With PBEsol, we obtain for PbSi6C2Ge5 (space group R3m) an atomic volume of 19.2 Å3/atom. With r2SCAN with HSE06 band edges, we obtain for the Pt3Zn–Ga2AsP(110) interface (remark: this method failed its lab check) a Schottky barrier Φ_n of 1.08 eV and a Schottky barrier Φ_p of 0.73 eV. With r2SCAN, we obtain for CaHfTeO6 (space group P-31c) a B_0 of 106 GPa. Calculations on Na5AgS3 (space group C2/c) with r2SCAN yield an effective mass of electrons at an angle of 4° to the crystallographic c axis of 0.26 m_0, an electron effective mass along [010] of 0.29 m_0 and an effective electron mass at 4° to the a* axis of 0.30 m_0. With r2SCAN, we obtain for Ce3PbSn6 (space group Cmmm) a density of states at the Fermi level of 0.65 per eV per atom. With evGW0@r2SCAN, we obtain for VPO5 (space group P42/mbc) a theoretical band gap of 4.45 eV. With r2SCAN shifted to the HSE06 gap, we obtain for Lu3(SeO3)4F (space group P63) a long-wavelength refractive index of 1.82, a high-frequency relative permittivity of 3.30, a refractive index n (λ = 589 nm) of 1.84, a long-wavelength refractive-index anisotropy of 0.028, a Δn(589 nm) of 0.029 and an Abbe no. of 44. Calculations on an interstitial manganese atom in diamond (C) with HSE06 yield an emission FWHM at 300 K for electron capture in charge state +1 of 0.39 eV. Calculations on PuPb (space group Cmmm) with PBEsol (remark: doubtful) yield a formation energy of -0.36 eV atom⁻¹. With r2SCAN+rVV10, we obtain for CsBaVS4 (space group P21/m) a 5p-projected electron count per Cs site in the occupied bands of 6.0, a centre of gravity of the occupied Cs 5p states with respect to the top of the valence band of -7.37 eV, a 5p-projected electron count per Ba site in the occupied bands of 6.0, a centre of gravity of the occupied Ba 5p states with respect to the top of the valence band of -12.01 eV, a 3d-projected electron count per V site in the occupied bands of 3.7 and a centre of gravity of the occupied V 3d states with respect to the top of the valence band of -2.35 eV. Calculations on SrGeTeO6 (space group P312) with HSE06, of the electrons alone, at long wavelengths yield a birefringence magnitude of 0.145 and a RI of 1.759. Calculations on R-3m NaScO2(10-11) on Pnma YCuS2(100), fit 2 with r2SCAN+rVV10 yield a work of interfacial separation of 0.847 J/m², a minimum interfacial distance of 2.19 Å and a potential step due to the interface dipole of -2.35 eV. With r2SCAN+rVV10 with HSE06 band edges, we obtain for aluminum at the silicon position in Ba2SiSe4 (space group P21/m) (remark: further charges may be stable) a ZPL position for electron capture by a center of charge 0 of 2.29 eV, a reorganization energy for electron capture by the q = 0 defect of 0.53 eV, a ⟨ħω⟩ (e⁻ capture, initial q = 0) of 29 meV, a lower bound on the HR factor for electron capture at charge 0 of 18.3, a classical energy barrier to non-radiative electron capture by the defect in charge state 0 of 1.45 eV and a luminescence peak if a centre of charge 0 captures an electron radiatively of 1.76 eV. With PET-OMAD-S (machine-learned potential), we obtain for PtAg3 (space group Pm-3m) a lowest optical phonon frequency at Γ (imaginary shown as negative) of 113.1 cm-1. With HSE06+D3, we obtain for Nd3GaO6 (space group Cmc21) a crystal density of 6.84 g cm⁻³ and an E_hull (compound itself excluded from the hull) of -8 meV atom⁻¹. With r2SCAN, we obtain for elpasolite K2LiScF6 an energy offset between the first and second valence bands of 0.00 eV.